Simulation summary

We ran r²SCAN on Sc2Mg2Ag3Zn (P-4m2) and found that its elastic constant (C11) is 136 GPa, its elastic constant (C12) is 33.7 GPa, its elastic constant (C13) is 67.2 GPa, its elastic constant (C33) is 102 GPa, its elastic constant (C44) is 53.1 GPa and its elastic constant (C66) is 18.0 GPa.
When SrBi3 (Pm-3m) is calculated with r²SCAN+rVV10, the highest mode slope is 4.6 cm-1/GPa, the highest mode Gruneisen parameter is 1.80, the least Gruneisen parameter of modes from 50 cm-1 is 1.8 and the bulk modulus is 48 GPa.
We ran r²SCAN on Ba3ZrOs2O9 (P63/mmc) and found that its states at the Fermi level is 0.45 per eV per atom.
We ran r²SCAN on Ca2Pd3Ge (R-3m) and found that its density is 6.99 g/cm³, its energy above competing phases is -17 meV/atom, its cohesive energy is 4.20 eV/atom and its states at Fermi level is 0.26 per eV per atom.
When a Te vacancy (V(Te)) in Ag2HgGeTe2Se2 (C2) (at the allowed chemical potentials that minimize its formation energy) is calculated with r²SCAN+rVV10 with HSE06 band edges (remark: further charges may be stable), the formation energy with Fermi level at valence band top (charge +2) is 0.98 eV, the formation energy with Fermi level at valence band top (charge +1) is 1.41 eV and the formation energy with Fermi level at valence band top (charge 0) is 1.39 eV.
When NaBaScCl6 (P-31c) is calculated with r²SCAN+rVV10, the field gradient Vzz (Na) is 0.181 ×10²¹ V/m², the field gradient's asymmetry (Na) is 0.00, the quadrupole coupling size (Na) is 0.454 MHz, the highest NQR line (Na) is 0.227 MHz, the field gradient Vzz (Ba) is -0.195 ×10²¹ V/m² and the field gradient's asymmetry (Ba) is 0.00.
We ran r²SCAN on γ-molybdenum monocarbide (P-6m2) and found that its nearest neighbours (Mo–C) is 2.19 Å.
When MgTe3 (Cmcm) is calculated with HSEsol, the calculated band gap is 0.0 eV.
We ran r²SCAN+rVV10 on TiW(111) [bcc (111)]/ZrSe2(0001) and found that its shortest distance across is 2.56 Å and its interface dipole is -1.81 eV.
When KYO2 (R-3m) is calculated with AFQMC on cohesion (against r²SCAN), the correction by AFQMC to the cohesive energy is 0.05 eV per atom.
We ran r²SCAN+SOC on electrons as charge carriers in CdZn4Se5 (R3m) and found that its Seebeck coefficient at 900 K (doping 1e+18 per cm³) is -372 μV/K, its Seebeck coefficient at 900 K (doping 1e+19 per cm³) is -188 μV/K and its Seebeck coefficient at 900 K (doping 1e+20 per cm³) is -61 μV/K.
When Sr2Pd2In (Fdd2) is calculated with r²SCAN, the quadrupole coupling size (Pd) is 146 MHz, the highest NQR line (Pd) is 40.6 MHz, the field gradient Vzz (In) is -7.54 ×10²¹ V/m², the field gradient's asymmetry (In) is 0.17, the quadrupole coupling size (In) is 141 MHz and the highest NQR line (In) is 23.4 MHz.